1. Mg4FeO5 (P-1): r2SCAN+U log-log slope of magnetic moment versus volume 0.05, K 168 GPa [measured: Mg0.8Fe0.2O (alloy, rock-salt, Fm-3m): bulk modulus 158 GPa (300 K, isothermal, second-order Birch-Murnaghan fit, X-ray diffraction)]
2. CoLiRb₂F₆ (Immm): r2SCAN+U net magnetic moment μ 0.00 Bohr magnetons per atom
3. Rb2ScTe3O12 (R-3m): DFT-HSE06 computed bandgap E_g for a single spin orientation 3.84 eV
4. silver niobate/potassium niobate interface, coherently strained to (001)-oriented AgNbO₃: a dielectric-dependent hybrid with spin–orbit coupling valence band offset E_v(AgNbO₃) − E_v(KNbO₃) 0.763 eV, computed E_g(AgNbO₃) 2.263 eV, computed E_g(KNbO₃) 2.962 eV
5. C₂₀H₁₄ (P2₁): r2SCAN+rVV10 convex hull distance ΔE_hull 222 meV/atom, atomization energy per atom 5.41 eV atom⁻¹, density 1.32 g/cm3
6. Ag₂F₃ (C2/c): DFT-r2SCAN stiffness matrix element C11 52.9 GPa, stiffness matrix element C12 47.1 GPa, stiffness matrix element C13 58.3 GPa, stiffness matrix element C22 79.3 GPa, stiffness matrix element C23 67.6 GPa, stiffness matrix element C33 115 GPa
7. SnCdPb₃S₅ (R3m): DFT-r2SCAN computed energy gap 0.62 eV
8. LuAsO₄ (P2/c), using the LuVO₄ cell parameters: DFT-PBEsol static dielectric constant κ 17.6
9. Ag₄ClF₃ (Pmmn): DFT-r2SCAN electron DOS mass m_de 0.37 m_e, conduction band effective density of states N_c at 300 K 5.7e+18 cm^-3, energy of the next conduction band above the lowest one 2.05 eV, effective mass of a hole (m*_h) 0.86 m_e, density-of-states mass m_d* for holes 1.3 m_e, effective density of states for holes at T = 300 K 3.9e+19 cm^-3
10. ZnHf₆C₄ (Cmcm): DFT-r2SCAN shortest Hf–C distance 2.23 Å, shortest Hf–Zn distance 2.68 Å
11. trigonal silicon ditelluride (011̄1)/triclinic HZO(110) [baddeleyite (110)] stack: r2SCAN+rVV10 with HSE06 band edges (remark: this method failed a lab check: a barrier's change between two metals on one substrate) electron injection barrier 2.31 eV, hole injection barrier 3.06 eV
12. C₁₅H₁₀ClFO₂S (P1̄): r2SCAN+rVV10 zz component of the S electric-field-gradient tensor in its principal axis system -19.5 ×10²¹ V/m², asymmetry parameter of the electric field gradient at S 0.20, absolute value of eQV_zz/h at the sulfur nucleus 32.7 MHz, highest pure quadrupole resonance frequency of sulfur 16.5 MHz, zz component of the Cl electric-field-gradient tensor in its principal axis system 34.6 ×10²¹ V/m², asymmetry parameter of the electric field gradient at Cl 0.15